Simulation summary

Calculations on monoclinic Zr3Zn2Ga4 in C2/m, no. 12 with DFT-r2SCAN yield a Drude plasma frequency of 3.17 eV, a vF,rms of 5.04 ×10⁵ m/s, a figure of merit ρ0λ of 26.1 ×10⁻¹⁶ Ω m², a lowest plasma frequency ωp of 2.41 eV, a maximum Drude plasma frequency of 4.21 eV and a ρλ along the most favorable axis of 16.0 ×10⁻¹⁶ Ω m². Calculations on monoclinic NiCu2Au2 in C2/m, no. 12 with DFT-r2SCAN yield a Drude plasma frequency of 6.28 eV, a vF,rms of 6.92 ×10⁵ m/s, a figure of merit ρ0λ of 8.89 ×10⁻¹⁶ Ω m², a lowest plasma frequency ωp of 6.18 eV, a maximum Drude plasma frequency of 6.35 eV and a ρλ along the most favorable axis of 8.46 ×10⁻¹⁶ Ω m². With DFT-r2SCAN, we obtain for CaMg9Zn3 in C2/m a Drude plasma frequency of 5.04 eV, a vF,rms of 7.63 ×10⁵ m/s, a figure of merit ρ0λ of 15.9 ×10⁻¹⁶ Ω m², a lowest plasma frequency ωp of 4.69 eV, a maximum Drude plasma frequency of 5.57 eV and a ρλ along the most favorable axis of 13.8 ×10⁻¹⁶ Ω m². With DFT-r2SCAN, we obtain for ZrAgSn2 in P4/nmm a Drude plasma frequency of 4.07 eV, a vF,rms of 5.39 ×10⁵ m/s, a figure of merit ρ0λ of 17.1 ×10⁻¹⁶ Ω m², a lowest plasma frequency ωp of 3.39 eV, a maximum Drude plasma frequency of 4.37 eV and a ρλ along the most favorable axis of 15.3 ×10⁻¹⁶ Ω m². With r²SCAN+U, we obtain for triclinic Cr5O9 in P-1, no. 2 a Drude plasma frequency of 0.98 eV, a vF,rms of 1.17 ×10⁵ m/s, a figure of merit ρ0λ of 64.0 ×10⁻¹⁶ Ω m², a lowest plasma frequency ωp of 0.71 eV, a maximum Drude plasma frequency of 1.21 eV and a ρλ along the most favorable axis of 43.5 ×10⁻¹⁶ Ω m². Calculations on tetragonal La2Ir3PtGe4 in P-4m2, no. 115 with DFT-r2SCAN yield a Drude plasma frequency of 3.81 eV, a vF,rms of 4.66 ×10⁵ m/s, a figure of merit ρ0λ of 16.8 ×10⁻¹⁶ Ω m², a lowest plasma frequency ωp of 1.78 eV, a maximum Drude plasma frequency of 4.49 eV and a ρλ along the most favorable axis of 12.1 ×10⁻¹⁶ Ω m². With DFT-r2SCAN, we obtain for monoclinic Ba2AgTl3 in Cm, no. 8 a Drude plasma frequency of 2.44 eV, a vF,rms of 3.54 ×10⁵ m/s, a figure of merit ρ0λ of 31.8 ×10⁻¹⁶ Ω m², a lowest plasma frequency ωp of 1.98 eV, a maximum Drude plasma frequency of 2.91 eV and a ρλ along the most favorable axis of 24.5 ×10⁻¹⁶ Ω m². Calculations on monoclinic Ba3PtAu in C2/m, no. 12 with DFT-r2SCAN yield a Drude plasma frequency of 2.68 eV, a vF,rms of 4.00 ×10⁵ m/s, a figure of merit ρ0λ of 29.5 ×10⁻¹⁶ Ω m², a lowest plasma frequency ωp of 2.55 eV, a maximum Drude plasma frequency of 2.88 eV and a ρλ along the most favorable axis of 25.5 ×10⁻¹⁶ Ω m².